DFT results

| compound | symmetry | system | method | remark | result |
|---|---|---|---|---|---|
| cubic La3AsS3(100) surface | No. 198 | - | r2SCAN meta-GGA | on (100), N next to La, H to As and La | barrier to splitting adsorbed NH3 in r2SCAN 0.55 eV; transition-state energy for splitting NH3 in r2SCAN -0.342 eV |
| orthorhombic Cd2Sn2STe3 | No. 47 | - | rSCAN | - | density of states within about 0.2 eV of the Fermi level 0.182 states/eV per atom |
| Mo2SSe3 | - | 2D form | r2SCAN meta-GGA | - | lattice constant a 3.284 Å; lattice constant b 5.685 Å; height between the outermost atoms 3.361 Å |
| monoclinic Ge2SiSe4 | No. 14 | - | r2SCAN+rVV10 shifted to the HSE06 gap | - | theoretical onset above band gap 0.23 eV; onset of direct absorption at 10 per μm 2.59 eV; direct absorption at 589 nm 0.086 per μm; efficiency of an ideal solar cell 0.5 μm thick by direct absorption 15.4 % |
| tetragonal SrMgBeN2 | No. 107 | - | SCAN+rVV10 | - | volume 14 Å³ per atom |
| defect stannite ZnIn2Se4 | - | - | r2SCAN+rVV10 and r2SCAN | - | largest shear thickness coupling k2 1.9 %; largest clamped film e31f 0.23 C/m²; largest harvesting figure 0.59 GPa |
| triclinic Mg3ZnHg2S4Se2 | No. 1 | - | AM05 | doubtful: it includes the strain energy of another functional's geometry | formation energy -0.8 eV per atom |
| Sr4Ga2Ge2BiAs | Pm | on the lattice of Sr4Al2Ge2BiAs | WC | - | theoretical band gap 0.0 eV |
| monoclinic BiTeS2 | No. 5 | - | DFT-LDA | without LO-TO splitting | highest zone-center phonon 283 cm⁻¹ |
| orthorhombic Ca2Sn | No. 62 | electron self-trapping | r2SCAN meta-GGA | no self-trapped carrier was found | trapping energy 0.00 eV |
| monoclinic HfO2 | - | vacancy on the oxygen sublattice neighboring a tungsten-for-hafnium substitution (V(O)–W(Hf)) | PBE0 | - | binding energy (positive if they attract) (W_Hf(+2) + v_O(+2) → W_Hf–v_O(+4)) -0.74 eV; binding energy (positive if they attract) (W_Hf(+1) + v_O(+2) → W_Hf–v_O(+3)) -0.18 eV; binding energy (positive if they attract) (W_Hf(0) + v_O(+2) → W_Hf–v_O(+2)) 0.16 eV; binding energy (positive if they attract) (W_Hf(0) + v_O(+1) → W_Hf–v_O(+1)) 0.54 eV; binding energy (positive if they attract) (W_Hf(0) + v_O(0) → W_Hf–v_O(0)) 0.83 eV; binding energy (positive if they attract) (W_Hf(-1) + v_O(0) → W_Hf–v_O(-1)) 1.08 eV |
| orthorhombic Mg3Pd4Pt3P2 | No. 65 | - | r2SCAN meta-GGA | - | interband ε2 (0.5 eV) 53; interband ε2 (0.75 eV) 37; interband ε2 (1 eV) 37; interband ε2 (1.25 eV) 28; interband ε2 (1.5 eV) 29; interband ε2 (2 eV) 22 |
| hexagonal AuVS2 | No. 194 | - | r2SCAN meta-GGA | - | bulk over shear modulus 1.68; longitudinal sound speed 4.50 km/s; transverse sound speed 2.59 km/s; mean sound speed 2.88 km/s; Debye temperature 332 K; minimum lattice thermal conductivity 0.81 W/(m K) |
| orthorhombic Sr2Pt5Si3 | No. 72 | - | r2SCAN meta-GGA | - | width of hyperbolic range 0.00 eV; mean interband ε2 from 800 to 2500 nm 43 |
| orthorhombic FrLaHgS3 | No. 63 | - | r2SCAN+rVV10 | - | electrons per atom (filled shells, La 5d) 1.8; electrons per atom (filled shells, La 4f) 0.2; band centre from the valence band top (filled shells, La 4f) -0.71 eV; electrons per atom (filled shells, Hg 5d) 9.9; band centre from the valence band top (filled shells, Hg 5d) -6.17 eV; electrons per atom (filled shells, S 3p) 4.9 |
| AgCd2GaSe4 | I-42m | Cd on Ga's site, in the growth that favours it most | r2SCAN+rVV10 with HSE06 band edges | - | formation energy with Fermi level at valence band top (charge 0) 1.28 eV; formation energy with Fermi level at valence band top (charge -1) 1.37 eV |
| monoclinic CdZn2S3 | No. 9 | vacancy on the zinc sublattice (V(Zn)), 4a site at (0.0, 0.25, 0.5) | r2SCAN with HSE06 band edges | - | zero phonon line (electron capture at charge -1) 1.61 eV; relaxation energy (electron capture at charge -1) 0.38 eV; mean phonon energy (electron capture at charge -1) 22 meV; lower bound on the Huang Rhys factor (electron capture at charge -1) 17.2; classical barrier to nonradiative capture (electron capture at charge -1) 0.98 eV; emission peak if radiative (electron capture at charge -1) 1.23 eV |
| CdI2-type NiO2 | - | - | LAK | - | electron effective mass 0.88 electron masses |
| tetragonal AgIn6Bi | No. 123 | - | HSE06 hybrid DFT | - | density of states within about 0.4 eV of the Fermi level 0.372 states/eV per atom |
| orthorhombic Y2PtCuGa4 | No. 38 | - | r2SCAN meta-GGA | - | formation energy -0.8 eV per atom |
| tetragonal NiPdZn2As2 | No. 115 | uniaxial strain ε = -0.75% along [100] | BEEF-vdW | - | density of states within about 0.2 eV of the Fermi level 0.369 states/eV per atom; energy relative to the unstrained cell 0.091 meV/atom; uniaxial stress, positive in tension -0.344 GPa |
| orthorhombic Rb7K5O6 | No. 38 | - | HSE06 hybrid DFT | - | theoretical least direct gap 1.91 eV; theoretical band gap with spin-orbit coupling 1.81 eV |
| C10H10ClNO3 | P21 | - | r2SCAN+rVV10 | - | electron density of states mass 5.7 m_e; effective density of conduction states at 300 K 3.4e+20 per cm³; distance to the next conduction band 0.00 eV; hole mass 2.8 m_e; hole density of states mass 3.4 m_e; effective density of valence states at 300 K 1.6e+20 per cm³ |
| tetragonal Ba2Mg4Sn3Ge | No. 115 | neutral vacancy on the tin sublattice (V(Sn)) (4-fold site), 30-atom supercell | DFT (PBEsol) | - | density of states within about 0.4 eV of the Fermi level 0.299 states/eV per atom |
| tetragonal Co3Ni12Al | No. 123 | - | r2SCAN meta-GGA | - | resistivity times mean free path along worst axis 14.2 ×10⁻¹⁶ Ω m²; spin polarisation of current 52 % |
| Hf3Si | Pm-3m | - | r2SCAN meta-GGA | - | colour CIELAB (L*) 82; colour CIELAB (a*) 0.00; colour CIELAB (b*) 9; colour CIELAB (C*) 9 |
| triclinic Mg4Ag2In3 | No. 2 | - | r2SCAN meta-GGA | - | mean Bader charge (Mg) 1.47 e; mean Bader charge (Ag) -1.28 e; mean Bader charge (In) -1.11 e |
| Cu2TiF8 | C2/m | - | r2SCAN+U+rVV10 | - | quadrupole coupling size (Ti) 17.8 MHz; highest NQR line (Ti) 3.79 MHz |
| orthorhombic LaMg10Zn2 | No. 69 | - | r2SCAN meta-GGA | - | interband ε2 (0.5 eV) 93; interband ε2 (0.75 eV) 73; interband ε2 (1 eV) 58; interband ε2 (1.25 eV) 55; interband ε2 (1.5 eV) 45; interband ε2 (2 eV) 20 |
| amorphous 72SiO2–28CaO (mol%) | - | - | r2SCAN+rVV10 | a learned potential made the glass | mean Born charge (Ca) 2.34 e; mean Born charge (O) -1.70 e; mean Born charge (Si) 3.14 e |
| monoclinic Zn3GeF8 | No. 8 | - | r2SCAN + SOC | - | valence spin splitting 4 meV; conduction spin splitting 0.00 meV |
| trigonal Nb3TiSi2Sn2 | No. 164 | ordered, space group P-3m1, 20% unlike pairs | DFT (PBEsol) | - | density of states within about 0.4 eV of the Fermi level 0.528 states/eV per atom; shear modulus (Hill average) 56.57 GPa; Young's modulus (Hill average) 148.5 GPa; highest zone-centre vibration of the computed cell 431.0 cm⁻¹; energy relative to the P3m1 order 0.452 meV/atom; Poisson's ratio (Hill average) 0.312 |